First-principles data

tetragonal Ir$_{3}$Ni (100) surface (space group I4/mmm), film thickness 7.5 Å by DFT (LDA) => average DOS within approximately ±0.2 eV of the Fermi level 1.605 states/eV per atom
orthorhombic YCo (space group Cmcm), keeping the YAl lattice by WC => average DOS within approximately ±0.2 eV of the Fermi level 1.093 states/eV per atom, mean magnitude of the group velocity on the Fermi surface 2.395 10⁵ m/s, spin polarization near the Fermi level -16.90 %, largest atomic spin magnetic moment 0.944 Bohr magnetons
hexagonal Ti$_{2}$TaZn$_{6}$ (10$\bar{1}$0) surface (space group P6/mmm), film thickness 12.6 Å by DFT-r2SCAN => average DOS within approximately ±0.2 eV of the Fermi level 0.888 states/eV per atom
rhombohedral Nb$_{2}$Ru$_{3}$Co (space group R$\bar{3}$m), keeping the Nb$_{2}$Fe$_{3}$Co lattice by DFT-PBEsol => average DOS within approximately ±0.2 eV of the Fermi level 0.988 states/eV per atom
trigonal CaCo$_{2}$O$_{6}$ (space group P$\bar{3}$1m), keeping the CaIr$_{2}$O$_{6}$ lattice by DFT-r2SCAN => average DOS within approximately ±0.2 eV of the Fermi level 0.589 states/eV per atom, spin polarization near the Fermi level -100 %, largest atomic spin magnetic moment 1.156 Bohr magnetons
hexagonal Zr$_{2}$NbN (space group P6$_{3}$/mmc) by HSEsol => average DOS within approximately ±0.2 eV of the Fermi level 0.696 states/eV per atom
orthorhombic Ni$_{2}$AuAgIn$_{2}$ (space group Amm2) by BEEF-vdW => average DOS within approximately ±0.2 eV of the Fermi level 0.474 states/eV per atom
hexagonal CuGa$_{2}$SiO$_{6}$ (space group P$\bar{6}$m2) by DFT (LDA) => average DOS within approximately ±0.2 eV of the Fermi level 0.209 states/eV per atom
cubic ZrPtNi$_{4}$ (space group F$\bar{4}$3m), 2.5 GPa by rSCAN => average DOS within approximately ±0.2 eV of the Fermi level 0.934 states/eV per atom
AgCuV2O4 (space group P-6m2) by AM05+SOC => average DOS within approximately ±0.2 eV of the Fermi level 0.590 states/eV per atom, largest atomic spin magnetic moment 0.275 Bohr magnetons, maximum on-site orbital magnetic moment (absolute value) 0.004 Bohr magnetons
tetragonal AuInPd$_{2}$ (space group P4mm) by DFT (LDA) => average DOS within approximately ±0.2 eV of the Fermi level 0.367 states/eV per atom
orthorhombic Sc$_{3}$NiZn$_{2}$ (space group Cmmm) by DFT-r2SCAN => average DOS within approximately ±0.2 eV of the Fermi level 0.669 states/eV per atom